Q: What does HSE06 with spin–orbit coupling give for electrons as charge carriers in MgHfWO₆ (space group P4₂nm, #102)?
A: The maximum power factor per unit relaxation time (PF/τ) at room temperature is 11 ×10¹⁰ W/(m K² s), the maximum power factor per unit relaxation time (PF/τ) at 600 K is 18 ×10¹⁰ W/(m K² s) and the maximum power factor per unit relaxation time (PF/τ) at 900 K is 19 ×10¹⁰ W/(m K² s).

Task: estimate the LDA result for Ga₅AlSb₃As₃ (space group P3m1, #156).
Answer: calculated band gap 0.00 eV